[DFT (r2SCAN)] BaPdWO6 (P312), (11-20) surface, top layer O, then O: surface energy = 1.0 J/m2
[MS1] Rb (I4/mmm), (001) surface, 5.3 Å film (remark: doubtful: it includes the strain energy of another functional's geometry): surface energy = 0.1 J/m2
[r2SCAN+rVV10] NaCdBSe3 (Cc), (1 1 -1) surface: surface energy = 0.5 J/m2
[DFT (r2SCAN)] SmGeO (R-3m), (10-10) surface: surface energy = 1.2 J/m2
[DFT (r2SCAN)] FeB-type LaCu, (1 0 0) surface, top layer La, then Cu: surface energy = 1.0 J/m2
[r2SCAN+rVV10] YB3O6 (yttrium metaborate) (Pbcn), (1 0 0) surface: surface energy = 0.8 J/m2
[r2SCAN+rVV10] HfSn2S4 (C2/m), (2 0 -1) surface: surface energy = 0.2 J/m2
[DFT (r2SCAN)] Nb2Co (I4/mcm), (1 0 0) surface, spin-unpolarized: surface energy = 2.8 J/m2